Simulation summary

r2SCAN meta-GGA predicts that AlGaO3 [Pnma, orthorhombic] has a unit cell volume of 176.3 Å³ and a number of formula units Z of 4.
r2SCAN meta-GGA gives Fr2NiH3F [Fmm2] a unit cell volume of 676.9 Å³, a number of formula units Z of 4 and a volume per atom of 24.18 Å³.
r2SCAN meta-GGA predicts that RbICl2 [R-3m] has a unit cell volume (hexagonal axes) of 405.5 Å³ and a number of formula units Z of 3.
r2SCAN meta-GGA predicts that U4GdN5 [P2_1/m, monoclinic] has a unit cell volume (Z = 2) of 297.4 Å³.
TM gives FeBe5 [F-43m, cubic] a unit cell volume (Z = 4) of 193.9 Å³.
DFT (PBEsol) predicts that NbZrCN [P3m1, trigonal] has a unit cell volume of 45.62 Å³ and a number of atoms in the cell of 4.
r2SCAN meta-GGA gives CuHg2AlS4 [I-4] a unit cell volume of 349.0 Å³ and a number of formula units Z of 2.
r2SCAN+U gives RuMnCa2O6 [P2_1/c, monoclinic] a unit cell volume (Z = 2) of 222.2 Å³.
HSE06+D3 predicts that AgTlS [Pnma, orthorhombic] has a unit cell volume (Z = 4) of 256.9 Å³.
LAK gives GaAlCdSe4 [I-4, tetragonal] a unit cell volume of 381.0 Å³ and a number of formula units Z of 2.
DFT-LDA gives selenium monosulfide [P2, monoclinic] a unit cell volume (6 atoms) of 129.6 Å³.
DFT (PBEsol) gives CuAu2Cl3 [P-3m1, trigonal] a unit cell volume of 109.0 Å³, a number of formula units Z of 1 and a volume per atom of 18.17 Å³.
SevenNet-l3i5 (machine-learned potential) gives RhVTa5Sb [Pmm2, orthorhombic] a unit cell volume (Z = 1) of 140.7 Å³.
HSEsol gives AuK2Sb [Cmcm, orthorhombic] a unit cell volume (Z = 4) of 529.6 Å³.
HSEsol gives K7LiCa8Bi8Cl48 [P1] a unit cell volume of 2292 Å³ and a number of formula units Z of 1.
PET-MAD-S 1.6 (machine-learned potential) predicts that scandium fluoride [Pm-3m, cubic] has a unit cell volume (4 atoms) of 65.47 Å³.
r2SCAN meta-GGA predicts that Rh2SrAs2 [I4/mmm, tetragonal] has a unit cell volume of 199.5 Å³, a number of atoms in the cell of 10 and a volume per atom of 19.95 Å³.
r2SCAN meta-GGA predicts that Al2Zn6Ba [P4/mmm, tetragonal] has a unit cell volume (Z = 1) of 169.0 Å³.
PET-OMat-S (machine-learned potential) gives FeSc3O6 [Cmc2_1, orthorhombic] (remark: not the ground state) a unit cell volume of 455.8 Å³ and a number of formula units Z of 4.
revPBE+D3(BJ) gives PbSrO2 [Pma2, orthorhombic] a unit cell volume (8 atoms) of 143.3 Å³ and a volume per atom of 17.91 Å³.
r2SCAN+rVV10 gives C10H3Br2Cl2IN2 [P1, triclinic] a unit cell volume of 654.4 Å³, a number of formula units Z of 2 and a volume per atom of 16.36 Å³.
r2SCAN+rVV10 gives W2Ag [Fmmm] a unit cell volume (Z = 4) of 192.5 Å³.
r2SCAN+rVV10 gives VPbO3Cl [P2_1/c, monoclinic] a unit cell volume (Z = 4) of 370.1 Å³ and a volume per atom of 15.42 Å³.
DFT (PBE) predicts that NbSi3CGe3 [R3m, rhombohedral] has a unit cell volume (hexagonal axes) of 449.4 Å³, a number of atoms in the cell of 24 and a volume per atom of 18.72 Å³.
HSE06 hybrid DFT predicts that Al2Ga2NP3 [Cm, monoclinic] has a unit cell volume (16 atoms) of 280.2 Å³ and a volume per atom of 17.51 Å³.
DFT (PBE) gives LaIrSi3 [I4mm] a unit cell volume of 182.9 Å³ and a number of formula units Z of 2.
r2SCAN meta-GGA predicts that WCu2Al [P4mm] has a unit cell volume (Z = 1) of 52.88 Å³.
r2SCAN+rVV10 gives Bi2CaBa2 [Cmc2_1, orthorhombic] a unit cell volume of 867.0 Å³, a number of formula units Z of 4 and a volume per atom of 43.35 Å³.
DFT (PBEsol) gives TaTiGe2 [Amm2, orthorhombic] a unit cell volume (8 atoms) of 128.9 Å³.
DFT-LDA gives CoCuCrS4 [P222] (remark: doubtful) a unit cell volume of 125.7 Å³, a number of formula units Z of 1 and a volume per atom of 17.96 Å³.
r2SCAN+rVV10 predicts that RuRh3In4 [P4/mmm] has a unit cell volume of 129.6 Å³ and a number of formula units Z of 1.
HSE06 hybrid DFT gives ZrVP [P-62m] (remark: doubtful) a unit cell volume of 139.0 Å³, a number of formula units Z of 3 and a volume per atom of 15.45 Å³.